First-principles data

When ScB3N4 [Pmm2] is calculated with rev-vdW-DF2, the cell volume (8 atoms) is 84.96 Å³.
When MgHg2S3 [Cc] is calculated with GGA-PBEsol, the conventional cell volume (24 atoms) is 584.0 Å³ and the volume per atom is 24.33 Å³.
When Eu2PO3N [Cmc2_1] is calculated with r²SCAN+rVV10, the cell volume is 402.9 Å³ and the number of atoms in the cell is 28.
We ran r²SCAN+rVV10 on half-Heusler LiMgSb and found that its unit cell volume is 289.1 Å³ and its number of formula units Z is 4.
We ran DFT-LDA on BaCa2Ag [P4/mmm] and found that its volume of the unit cell is 127.9 Å³ and its number of atoms in the cell is 4.
We ran GGA-PBE on Cs3NiPb4 [Cmcm] and found that its cell volume V is 1323 Å³ and its number of formula units Z is 4.
We ran GGA-PBEsol on MgLa2ZrO6 [R3] and found that its cell volume V (hexagonal axes, Z = 3) is 392.4 Å³.
We ran r2SCAN meta-GGA on CdZnGa3As3S2 [Pmn2_1] and found that its volume of the conventional unit cell is 451.6 Å³ and its number of atoms in the cell is 20.
We ran RPBE on BaTe4O9 [C2/c] and found that its unit-cell volume is 2212 Å³ and its number of formula units Z is 8.
When Ti3VAl2 [P-3m1] is calculated with r2SCAN meta-GGA, the unit cell volume is 96.00 Å³ and the number of formula units Z is 1.
We ran r2SCAN meta-GGA on W2MoS9 [Cmmm] and found that its volume of the conventional unit cell (24 atoms) is 662.9 Å³.
When CeAu6Si2 [P4/mmm] is calculated with HSE06 hybrid DFT (remark: doubtful: the run may have ended in a false, metastable or unconverged electronic or spin state), the unit cell volume is 165.1 Å³, the number of atoms in the cell is 9 and the volume per atom is 18.35 Å³.
We ran PET-OMAD-S (machine-learned potential) on Hf2PdPt3 [P4mm] and found that its cell volume is 100.3 Å³ and its number of atoms in the cell is 6.
When BaSnSb2 [I-42d] is calculated with GGA-PBE, the volume of the unit cell is 622.9 Å³ and the number of atoms in the cell is 16.
When In2SbAs [P-4m2] is calculated with PBE+D3(BJ), the cell volume V (4 atoms) is 126.0 Å³.
We ran DFT-LDA on Hg2STe [P3m1] and found that its unit cell volume (8 atoms) is 231.3 Å³.
When ZnIn2Se4 [R3m] is calculated with optB88-vdW, the volume of the unit cell (hexagonal axes) is 579.6 Å³ and the number of formula units Z is 3.
When CsCuSe [P2_1/m] is calculated with MACE-MPA-0 (machine-learned potential), the unit cell volume (6 atoms) is 225.5 Å³ and the volume per atom is 37.59 Å³.
We ran non-SCC DFTB (tight binding) on alpha-cristobalite silica and found that its cell volume is 162.2 Å³ and its number of formula units Z is 4.
We ran SevenNet-0 (machine-learned potential) on Co2Ni3Al3 [Amm2] (remark: doubtful: it relaxed to a cell whose proportions differ from the given one's by over 8%) and found that its unit cell volume is 186.8 Å³, its number of atoms in the cell is 16 and its volume per atom is 11.68 Å³.
When Lu2MgO4 [Fd-3m] is calculated with r2SCAN meta-GGA, the unit cell volume is 756.6 Å³ and the number of formula units Z is 8.
When LiTlS [P3m1] is calculated with r2SCAN meta-GGA, the conventional cell volume is 73.94 Å³, the number of atoms in the cell is 3 and the volume per atom is 24.65 Å³.
We ran r2SCAN meta-GGA on La3Sb5O12 [I-43m] and found that its volume of the unit cell (80 atoms) is 1402 Å³.
We ran r²SCAN+rVV10 on CuAg3Mo2Te8 [F222] and found that its unit cell volume (56 atoms) is 1731 Å³.
We ran r2SCAN meta-GGA on Pd2Ag5 [C2/c] and found that its unit cell volume is 462.8 Å³, its number of formula units Z is 4 and its volume per atom is 16.53 Å³.
We ran SevenNet-0 (machine-learned potential) on RuPt6Ni [P4/mmm] and found that its volume of the conventional unit cell is 119.3 Å³ and its number of atoms in the cell is 8.
We ran HSE06 hybrid DFT on HfTiO4 [P21212] and found that its conventional cell volume is 134.2 Å³ and its number of atoms in the cell is 12.
We ran PET-OMat-S (machine-learned potential) on Ga2Al2N3P [P3m1] and found that its unit cell volume (Z = 1) is 104.7 Å³.
We ran MACE-MPA-0+D3(BJ) (machine-learned potential) on W4MoS10 [Cm] and found that its cell volume (30 atoms) is 529.2 Å³.
When Mg2Zn2OTe3 [Cm] is calculated with MACE-MPA-0 (machine-learned potential), the volume of the conventional unit cell is 408.5 Å³ and the number of atoms in the cell is 16.
When hexagonal perovskite Ba5Ta4O15 is calculated with GGA-PBE, the conventional cell volume is 353.3 Å³ and the number of formula units Z is 1.
We ran MACE-MPA-0 (machine-learned potential) on BaLaAgS3 [Cmcm] and found that its unit-cell volume is 641.3 Å³ and its number of atoms in the cell is 24.